Calculations on Ba5Au3 (P63/mcm) with DFT-r2SCAN yield a mean Bader effective charge QB of Ba of 0.99 e and a mean Bader effective charge QB of Au of -1.65 e.

Calculations on ZrRh4Zn2Ga (P4/mmm) with DFT-r2SCAN yield a mean Bader effective charge QB of Zr of 1.73 e, a mean Bader effective charge QB of Rh of -0.75 e, a mean Bader effective charge QB of Zn of 0.35 e and a mean Bader effective charge QB of Ga of 0.58 e.

With r2SCAN+rVV10, we obtain for C12H12GdNaO12 (C2221) a mean Bader effective charge QB of Na of 0.91 e, a mean Bader effective charge QB of Gd of 2.27 e, a mean Bader effective charge QB of H of 0.36 e, a mean Bader effective charge QB of C of 0.64 e and a mean Bader effective charge QB of O of -1.27 e.

With DFT-r2SCAN, we obtain for platinum (Pt) a mean Bader effective charge QB of Pt of 0.00 e.

Calculations on Sc5Si3 (P63/mcm) with DFT-r2SCAN yield a mean Bader effective charge QB of Sc of 1.39 e and a mean Bader effective charge QB of Si of -2.23 e.

Calculations on indium(III) oxide (In2O3) (Pnma) with DFT-r2SCAN yield a mean Bader effective charge QB of In of 1.93 e and a mean Bader effective charge QB of O of -1.29 e.

With DFT-r2SCAN, we obtain for LaAu2GeSi (I4mm) a mean Bader effective charge QB of La of 1.62 e, a mean Bader effective charge QB of Au of -0.81 e, a mean Bader effective charge QB of Ge of -0.32 e and a mean Bader effective charge QB of Si of 0.32 e.

With DFT-r2SCAN, we obtain for Ti2Mn2C3 (C2/m) a mean Bader effective charge QB of Ti of 1.70 e, a mean Bader effective charge QB of Mn of 0.83 e and a mean Bader effective charge QB of C of -1.69 e.

Calculations on Sr5AgIn4 (P4/mmm) with DFT-r2SCAN yield a mean Bader effective charge QB of Sr of 1.28 e, a mean Bader effective charge QB of Ag of -1.29 e and a mean Bader effective charge QB of In of -1.28 e.

With r2SCAN+U, we obtain for chiolite-type Na5Fe3F14 (P4/mnc) a mean Bader effective charge QB of Na of 0.92 e, a mean Bader effective charge QB of Fe of 2.14 e and a mean Bader effective charge QB of F of -0.79 e.

Calculations on Ni3PdPt3 (R-3) with DFT-r2SCAN yield a mean Bader effective charge QB of Ni of 0.35 e, a mean Bader effective charge QB of Pd of -0.07 e and a mean Bader effective charge QB of Pt of -0.33 e.

With DFT-r2SCAN, we obtain for Mn2Ni (Pnma) a mean Bader effective charge QB of Mn of 0.37 e and a mean Bader effective charge QB of Ni of -0.75 e.